{"formula": "Ba2LaBiO6", "sg": "C2/m", "case": "Mg_La center", "xc": "r²SCAN with HSE06 band edges", "transition level above valence band (+2/+1) [eV]": 1.13, "transition level below conduction band (+2/+1) [eV]": 2.36, "transition level above valence band (+1/-1) [eV]": 1.20, "transition level below conduction band (+1/-1) [eV]": 2.30}
{"formula": "Y4ScIn2", "sg": "R-3m", "xc": "r2SCAN meta-GGA", "electrons per atom (filled shells, Y 4d)": 2.1, "band centre from the Fermi level (filled shells, Y 4d) [eV]": -1.29, "electrons per atom (filled shells, Sc 3d)": 1.7, "band centre from the Fermi level (filled shells, Sc 3d) [eV]": -0.97, "electrons per atom (filled shells, In 5s)": 1.2, "band centre from the Fermi level (filled shells, In 5s) [eV]": -5.84}
{"formula": "P63/mmc Nb4AlC3(0001) on Pnma GeSe(100)", "xc": "r²SCAN+rVV10", "shortest distance across [Å]": 2.62, "interface dipole [eV]": 0.74}
{"formula": "Ni6Zn2CN", "sg": "P4/mmm", "xc": "r2SCAN meta-GGA", "resistivity times mean free path along worst axis [×10⁻¹⁶ Ω m²]": 19.5}
{"formula": "Li4GeO4", "sg": "Cmcm", "xc": "r2SCAN meta-GGA", "gap slope with pressure [meV/GPa]": 48.4, "theoretical gap slope with log volume [eV]": -4.39, "theoretical least direct gap slope with log volume [eV]": -4.39, "hydrostatic bulk modulus [GPa]": 90.6}
{"formula": "Sb2S3", "sg": "P-1", "case": "Sn on Sb's site, site 2i at 0.39 0.37 0.83, in the growth that favours it most", "xc": "r²SCAN+rVV10 with HSE06 band edges", "formation energy with Fermi level in mid gap [eV]": 0.80}
{"formula": "Mg7In4", "sg": "P-6m2", "xc": "r2SCAN meta-GGA", "mean Bader basin volume (Mg) [Å³]": 8.7, "mean Bader basin volume (In) [Å³]": 49.0}
{"formula": "melt-quenched amorphous Hf0.73Si0.27O2", "xc": "r²SCAN+rVV10", "remark": "a learned potential made the glass; this method failed its lab check; its conductivities tend to be low", "Allen-Feldman thermal conductivity (600 K) [W/(m K)]": 0.823}
{"formula": "Ta2FePt6", "sg": "C2/m", "xc": "r2SCAN meta-GGA", "field gradient Vzz (Ta) [×10²¹ V/m²]": -5.51, "quadrupole coupling size (Ta) [MHz]": 423, "highest NQR line (Ta) [MHz]": 87.9, "field gradient Vzz (Fe) [×10²¹ V/m²]": -3.64, "field gradient's asymmetry (Fe)": 0.80}
{"formula": "pseudobrookite Fe2TiO5", "case": "at T = 600 K", "xc": "r²SCAN+U", "lattice thermal conductivity within one 100 nm grain (a) [W/(m K)]": 3.6, "lattice thermal conductivity within one 100 nm grain (b) [W/(m K)]": 3.0, "lattice thermal conductivity within one 100 nm grain (c) [W/(m K)]": 3.9}
{"formula": "Na2InSbCl6", "sg": "R3", "xc": "r²SCAN+rVV10 shifted to the HSE06 gap", "refractive index at long wavelengths": 1.98, "electronic permittivity": 3.90, "refractive index at 589 nm": 2.08, "birefringence at long wavelengths": 0.004, "birefringence at 589 nm": 0.004, "Abbe number": 12}
{"formula": "C7H8BrNO2S", "sg": "P2_1/c", "xc": "r²SCAN+rVV10", "electrons per atom (filled shells, C 2p)": 2.9, "band centre from the valence band top (filled shells, C 2p) [eV]": -4.86, "electrons per atom (filled shells, H 1s)": 0.6, "band centre from the valence band top (filled shells, H 1s) [eV]": -6.03, "electrons per atom (filled shells, O 2p)": 4.8, "band centre from the valence band top (filled shells, O 2p) [eV]": -3.80}
{"formula": "RuZn", "sg": "Pm-3m", "xc": "DFT (PBEsol)", "density [g/cm³]": 10.44, "mean distance to the nearest neighbour [Å]": 2.581, "lattice constant a [Å]": 2.981, "mean distance from the Ru site to its 12 nearest neighbours [Å]": 2.714}
{"formula": "Fe7Al12", "sg": "P-1", "case": "(01-2)-oriented surface", "xc": "r2SCAN meta-GGA", "work function [eV]": 4.30}
{"formula": "MoNi", "sg": "P21/m", "xc": "r2SCAN meta-GGA", "resistivity times mean free path along worst axis [×10⁻¹⁶ Ω m²]": 12.4}
{"formula": "MgCdTe2", "sg": "Pmn21", "xc": "DFT (PBEsol)", "volume [Å³ per atom]": 33.8}